r2SCAN meta-GGA predicts that BaNi2Cu (R3m) has a mean Bader basin volume V_Bader of Ba of 28.2 Å³, a mean Bader basin volume V_Bader of Ni of 17.4 Å³ and a mean Bader basin volume V_Bader of Cu of 16.5 Å³. r2SCAN meta-GGA gives InGa2Al2 (P4/mbm) a mean Bader basin volume V_Bader of In of 23.2 Å³, a mean Bader basin volume V_Bader of Ga of 21.0 Å³ and a mean Bader basin volume V_Bader of Al of 14.8 Å³. r²SCAN+rVV10 predicts that YAsS4 (P-1) has a mean Bader basin volume V_Bader of Y of 14.7 Å³, a mean Bader basin volume V_Bader of As of 14.0 Å³ and a mean Bader basin volume V_Bader of S of 29.6 Å³. r²SCAN+U gives rhodochrosite (MnCO3) (R-3c) a mean Bader basin volume V_Bader of Mn of 10.0 Å³, a mean Bader basin volume V_Bader of C of 3.0 Å³ and a mean Bader basin volume V_Bader of O of 12.9 Å³.